Crystal & Space group & Functional & Result \\
\hline
PbFCl-type SmOCl & - & PET-OMat-S (machine-learned potential) & volume of the unit cell (Z = 2) 109.0 Å³ \\
HfZr5GaSb2 & Amm2 & r2SCAN+SOC & volume of the unit cell 393.3 Å³; number of atoms in the cell 18; volume per atom 21.85 Å³ \\